First-principles data

Within HSE06, Mn(SH)Br [Pmn21] is found to have a calculated smallest valence-to-conduction band separation at the same k-point of 3.81 eV.

Within r2SCAN+rVV10, a (0001)-oriented InSiS surface [R-3m, rhombohedral] is found to have a specific surface energy of 0.13 J/m^2.